| compound | space group | system | theory | result |
|---|---|---|---|---|
| AlCsSi | P4/nmm, no. 129 | - | r²SCAN+rVV10 | reflectance (450 nm) 48 %; reflectance (550 nm) 39 %; reflectance (633 nm) 36 %; reflectance (650 nm) 35 % |
| NiGa2S4 (nickel gallium sulfide) | P-3m1, no. 164 | 300 K | r²SCAN+rVV10 | frequency below which heat is carried (50%) 65 cm-1; frequency below which heat is carried (90%) 123 cm-1 |